Calculated properties

According to vdW-DF, AlMg2NaSe4 (I-42m) has a cell volume (Z = 2) of 450.9 Å³.